## Rb11O5Br [C2/m, no. 12]
r2SCAN+rVV10 results
volume of the conventional unit cell: 945.5 Å³
number of formula units Z: 2
volume per atom: 27.81 Å³

## TiMo3 [Cmmm, no. 65]
SevenNet-l3i5 (machine-learned potential) results
unit cell volume (8 atoms): 128.1 Å³

## B2Al2NAs3 [C2, no. 5]
PET-OMat-S (machine-learned potential) results
unit cell volume: 241.2 Å³
number of formula units Z: 2

## D022 NbAl3 [I4/mmm]
DFT-r2SCAN results
unit cell volume: 125.7 Å³
number of formula units Z: 2